Computed values

When cubic tricesium bismuthide (Cs₃Bi) (Fm3̄m, No. 225) (temperature: 300) is calculated with PET-OMAD, anharmonic (SCPH), static frequency at 300 K (on a structure that the potential relaxed and DFT didn't), the static-limit frequency of the softest q = 0 optical phonon at 300 K from SCPH with a machine-learned force field is 37 cm⁻¹.

We ran PET-OMAD, anharmonic (SCPH), static frequency at 300 K (on a structure that the potential relaxed and DFT didn't) on hexagonal NaSnSb (P6₃mc, No. 186) (temperature: 300) and found that its static-limit frequency of the softest q = 0 optical phonon at 300 K from SCPH with a machine-learned force field is 14 cm⁻¹.

We ran PET-OMAD, anharmonic (SCPH), static frequency at 300 K (on a structure that the potential relaxed and DFT didn't) on BaSn2Ge2Te5 (C2/m) (temperature: 300) and found that its static-limit frequency of the softest q = 0 optical phonon at 300 K from SCPH with a machine-learned force field is -34 cm⁻¹.

When cubic thorium oxide (ThO₂) (Fm3̄m, No. 225) (temperature: 300) is calculated with PET-OMat, anharmonic (SCPH), static frequency at 300 K, on a structure that the potential relaxed and DFT didn't, the static-limit frequency of the softest q = 0 optical phonon at 300 K from SCPH with a machine-learned force field is 256 cm⁻¹.

When hexagonal caesium platinide (Cs₂Pt) (P6₃/mmc, No. 194) (temperature: 300) is calculated with PET-OMAD, anharmonic (SCPH), static frequency at 300 K (on a structure that the potential relaxed and DFT didn't), the static-limit frequency of the softest q = 0 optical phonon at 300 K from SCPH with a machine-learned force field is 31 cm⁻¹.

We ran PET-OMat, anharmonic (SCPH), static frequency at 300 K (on a structure that the potential relaxed and DFT didn't) on TlInCl2 (Fm-3m) (temperature: 300) and found that its static-limit frequency of the softest q = 0 optical phonon at 300 K from SCPH with a machine-learned force field is 14 cm⁻¹.

We ran PET-MAD, anharmonic (SCPH), static frequency at 300 K, on a structure that the potential relaxed and DFT didn't on orthorhombic NaInSnO₄ (Imma, No. 74) (temperature: 300) and found that its static-limit frequency of the softest q = 0 optical phonon at 300 K from SCPH with a machine-learned force field is 84 cm⁻¹.

We ran PET-OMAD, anharmonic (SCPH), static frequency at 300 K (on a structure that the potential relaxed and DFT didn't) on KCaF3 (R-3c) (temperature: 300) and found that its static-limit frequency of the softest q = 0 optical phonon at 300 K from SCPH with a machine-learned force field is 28 cm⁻¹.